Simulation summary

r2SCAN meta-GGA predicts that intermetallic Y3Pt2Zn3 [P-62m, hexagonal] has a ρ of 8.43 g/cm³.
r2SCAN meta-GGA gives Mg on Ga's site next to Mn on Ga's site in wurtzite GaN [P63mc] a pairing energy (Mg_Ga′ + Mn_Ga^•• ⇌ (Mg_Ga–Mn_Ga)^•, energy cost of separating the pair) of 1.02 eV, a pairing energy (Mg_Ga′ + Mn_Ga^• ⇌ (Mg_Ga–Mn_Ga)^×, energy cost of separating the pair) of 0.61 eV, a pairing energy (Mg_Ga′ + Mn_Ga^× ⇌ (Mg_Ga–Mn_Ga)′, energy cost of separating the pair) of 0.17 eV and a pairing energy (Mg_Ga′ + Mn_Ga′ ⇌ (Mg_Ga–Mn_Ga)′′, energy cost of separating the pair) of -0.47 eV.
r2SCAN+rVV10 predicts that the cesium sodium technetium bromide CsNaTcBr6 [P-31c, trigonal] has an average atomic basin volume of cesium from Bader analysis of 39.6 Å³, an average atomic basin volume of sodium from Bader analysis of 9.3 Å³, an average atomic basin volume of technetium from Bader analysis of 13.9 Å³ and an average atomic basin volume of bromine from Bader analysis of 39.7 Å³.
HSE06 hybrid DFT predicts that the rubidium zinc chloride RbZn2Cl5 [C2, monoclinic] has an average distance from the Cl site to its first coordination shell of 2.285 angstrom.
r2SCAN+rVV10 gives the cerium uranium phosphide Ce2UP3 [P-3m1, trigonal] a ΔHf of -1.58 eV per atom.
r2SCAN meta-GGA predicts that the calcium platinum zinc silicide Ca2Pt3ZnSi4 [P-4m2, tetragonal] has a Ca-3d N(EF) per eV per Ca atom of 0.32, a Pt-5d N(EF) per eV per Pt atom of 0.24, a Zn-3d N(EF) per eV per Zn atom of 0.018 and a Si-3p N(EF) per eV per Si atom of 0.40.
r2SCAN+rVV10 predicts that SnMgGeCl6 [P42nm, tetragonal] has an energy above the convex hull of 83 meV/atom, a crystal binding energy relative to isolated atoms of 3.30 eV per atom, a ρ of 3.02 g/cm³ and a heat of formation with spin-orbit effects included of -1.383 eV per atom.
r2SCAN meta-GGA gives Sr2Fe(CN)2 [Ibam] a total magnetic moment per atom of 0.00 μB/atom.
Boltzmann equation in r2SCAN gives Ni5Al6O14 [P2/m] (temperature: 300) (remark: without scattering by spins) an average κL (r2SCAN, 300 K) of 16.9 W/mK.
r2SCAN meta-GGA gives Zn15PdO16 [P1] a theoretical E_gap of 0.57 eV.
r2SCAN+rVV10 predicts that SnP2Se6 [R3, rhombohedral] has a nearest-neighbour bond length d(P–Se) of 2.19 angstrom and a nearest-neighbour bond length d(Sn–Se) of 2.73 angstrom.
r2SCAN meta-GGA gives intermetallic MnFe2 [I41/amd, tetragonal] a bare plasma frequency ωpl of 2.43 eV, a root-mean-square Fermi velocity of 2.82 ×10⁵ m/s, a product of electrical resistivity ρ and carrier mean free path λ of 31.3 ×10⁻¹⁶ Ω m², a plasma frequency along the direction where it is lowest of 1.49 eV, a ħω_p (max) of 2.78 eV and an electrical resistivity times electron mean free path (ρ·λ) for transport along the best axis of 24.0 ×10⁻¹⁶ Ω m².
r2SCAN+SOC gives intermetallic MoVAl6 [P4/mmm, tetragonal] a mean density of states in a window of roughly ±0.2 eV centred on EF of 0.451 states/eV per atom.
Experiment gives NdGaO3 (Pnma) a band gap of 3.8 eV (single crystal). HSE06 hybrid DFT gives NdGaO3 (neodymium gallate) [Pnma, orthorhombic] (remark: 4f levels left out) a theoretical E_gap of 5.59 eV.
r2SCAN meta-GGA gives MgRh2B [Pmma] an ε2 at 0.5 eV excluding the intraband (Drude) term of 36, an ε2 at 0.75 eV excluding the intraband (Drude) term of 29, an ε2 at 1 eV excluding the intraband (Drude) term of 24, an ε2 at 1.25 eV excluding the intraband (Drude) term of 18, an ε2 at 1.5 eV excluding the intraband (Drude) term of 17 and an ε2 at 2 eV excluding the intraband (Drude) term of 16.
r2SCAN meta-GGA predicts that intermetallic Rh5Pt4Ga4 [I4/m, tetragonal] has a color coordinate L* of 83, a CIE a* of 0.00, a CIELAB b* (+ yellow, − blue) of 2 and a CIELAB chroma C* of 2.
r2SCAN meta-GGA gives IrCdRbBr4Cl2 [C2, monoclinic] ((100) plane strained biaxially by +2.4%) (remark: without LO-TO splitting) a highest Γ-point phonon frequency of 309 1/cm.
r2SCAN meta-GGA predicts that Zr(AsO4)F [C2/m] has a one-dimensional r.m.s. amplitude of vibration of zirconium atoms at 298 K of 0.065 angstrom, a one-dimensional r.m.s. amplitude of vibration of arsenic atoms at 298 K of 0.063 angstrom, a one-dimensional r.m.s. amplitude of vibration of oxygen atoms at 298 K of 0.096 angstrom and a one-dimensional r.m.s. amplitude of vibration of fluorine atoms at 298 K of 0.106 angstrom.
r2SCAN meta-GGA gives intermetallic Fe3Zn4 [P63/m, hexagonal] a bare plasma frequency ωpl of 5.27 eV, a root-mean-square Fermi velocity of 6.15 ×10⁵ m/s, a product of electrical resistivity ρ and carrier mean free path λ of 13.8 ×10⁻¹⁶ Ω m², a plasma frequency along the direction where it is lowest of 4.48 eV, a ħω_p (max) of 6.57 eV and an electrical resistivity times electron mean free path (ρ·λ) for transport along the best axis of 9.19 ×10⁻¹⁶ Ω m².
r2SCAN meta-GGA predicts that a neutral missing tungsten atom (V_W) in intermetallic Ta3W [Immm, orthorhombic] (under tungsten-rich conditions) has a formation energy before relaxation of 3.57 eV and a change in total magnetization of 0.0 μB.
r2SCAN meta-GGA gives intermetallic Sc5ZnGa4 [P4/mmm, tetragonal] a zinc electric field gradient (Vzz) of 2.25 ×10²¹ V/m², an asymmetry parameter of the electric field gradient at Zn of 0.00, a size of the Zn NMR quadrupolar coupling CQ of 6.64 MHz and a frequency of the uppermost Zn NQR line of 1.99 MHz.
PET-OMat-S (machine-learned potential) predicts that the cesium potassium cobalt selenide Cs2KCo3Se6 [C2/m, monoclinic] has a transverse sound velocity vt of the polycrystalline aggregate of 2.070 km/s and a θD^el of 239.4 K.
r2SCAN + spin-orbit coupling gives lacunar spinel GaV4Se8 [F-43m] an orbital moment μL of V for spins parallel to the a axis of -0.009 μB.
r2SCAN+U gives Cs2V2O9P2 [P-1, triclinic] a nearest-neighbour bond length d(P–O) of 1.49 angstrom, a nearest-neighbour bond length d(V–O) of 1.81 angstrom and a nearest-neighbour bond length d(Cs–O) of 2.97 angstrom.
r2SCAN with HSE06 band edges predicts that interstitial gallium (Ga_i) in strontium gallium oxide Sr5Ga6O14 [P21/c, monoclinic] (remark: further charges may be stable) has a 300 K emission peak width (FWHM) for capture of a CBM electron by the +2 charge state of 0.75 eV.
HSE06 hybrid DFT gives the silver magnesium gallium telluride AgMg2GaTe4 [I-4, tetragonal] a theoretical direct band gap of 1.97 eV.
r2SCAN meta-GGA predicts that EuB4O7 (europium(II) tetraborate) [Pmn21, orthorhombic] has a B0 of 163 GPa.
r2SCAN meta-GGA predicts that the (011) intermetallic Ho6Co2Al surface [Immm, orthorhombic] (Al-terminated, with Ho beneath and, on the other side, Ho-terminated, with Ho2Co beneath) has a γ_avg of 1.25 J/m2 and an average isotropic surface stress (positive = tensile) of 1.0 N/m.
r2SCAN+U gives V6O11F [C2] a nearest-neighbour bond length d(V–O) of 1.73 angstrom and a nearest-neighbour bond length d(V–F) of 2.10 angstrom.
r2SCAN+rVV10 predicts that the francium titanium arsenide Fr2TiAs2 [Ibam, orthorhombic] has a theoretical direct band gap of 0.52 eV, a theoretical band gap including spin-orbit coupling of 0.52 eV and a theoretical direct gap Eg,dir with spin-orbit coupling included of 0.52 eV.
CHGNet 0.3.0 (machine-learned potential) gives anti-ThCr2Si2-type BiGd2O2 ((001) plane strained biaxially by -2%) a minimum optical phonon frequency ω_min at the Γ point (imaginary modes negative) of 41.43 1/cm.
r2SCAN with HSE06 band edges gives a missing oxygen atom (V_O) in Dy2OS2 [P21/c, monoclinic] (optimal growth conditions for forming the defect) (remark: further charges may be stable) a formation energy (EF = Eg/2) of 0.71 eV.